DFT results

| crystal | space group | system | theory | remark | result |
|---|---|---|---|---|---|
| non-crystalline Nb₁₃.₇Si₁₀.₆Ti₆.₈O₆₈.₉ | - | - | DFT (r2SCAN) | a learned potential made the glass | static dielectric constant ε_0 14.313 |
| ordered ZnTe0.75S0.25 (100) surface | No. 26 | - | DFT (r2SCAN) | - | surface formation energy 0.29 J m⁻² |
| Ti2V4As3N3 | No. 15 | - | DFT (r2SCAN) | - | electric field gradient V_zz at Ti -0.17 ×10²¹ V/m²; Ti-site field-gradient asymmetry parameter 0.08; Ti quadrupolar coupling constant C_Q (absolute value) 1.04 MHz; Ti NQR frequency ν_NQR (highest line) 0.222 MHz |
| cubic GaP(110)/cubic SiGe(110) interface, fit 2 | - | - | r2SCAN+rVV10 with dielectric-dependent hybrid r2SCAN band edges | this method missed its lab check | band offset VBM(GaP) − VBM(SiGe) -0.85 eV; band offset CBM(GaP) − CBM(SiGe) 0.43 eV |
| Fe10OF19 | No. 1 | - | hybrid DFT (HSE06) | - | computed band gap 1.84 eV |
| Hf2TiC2 | No. 166 | - | optB88-vdW | - | DOS near E_F (about ±0.2 eV) 0.481 states/eV per atom |
| orthorhombic CuTe(001)/tetragonal MgF2(110) interface | - | - | r2SCAN+rVV10 | - | closest atomic contact across the interface 3.14 Å; interfacial dipole shift -0.0922 eV |
| Sr3NpZr2N6 | No. 12 | - | DFT (r2SCAN) | - | magnetic moment per atom 0.00 μB/atom |
| Zr5FeSb3 | P63/mcm | (10-11) surface, ending in ZrFe over Zr | DFT (r2SCAN) | - | E_vac − E_F 3.61 eV |
| Cs3Mn4P12O36 | No. 8 | - | r2SCAN+U | - | E_above_hull 0.0 meV/atom; volumetric mass density 3.20 g/cm^3 |
| Fr2KRuF6 | No. 225 | - | DFT (r2SCAN) | - | average volume per atom 19.4 Å3/atom |
| K2AgS8O26 | No. 2 | - | DFT (r2SCAN) | - | enthalpy of formation -1.33 eV/atom |